Calculated properties

ordered SnCdS0.5Se1.5 (space group #160) by PBEsol -> cell volume (hexagonal axes, 24 atoms) 566.0 Å³, volume per atom 23.59 Å³
AuIn3Sb2Te2 (space group #115) by r2SCAN -> cell volume (8 atoms) 274.8 Å³
La11Pd4Al9 (space group #65) by r2SCAN -> cell volume 1243 Å³, number of formula units Z 2, volume per atom 25.90 Å³
Al7P5Sb2 (space group #160) by PET-OMat-S (machine-learned potential) -> cell volume (hexagonal axes, Z = 3) 974.7 Å³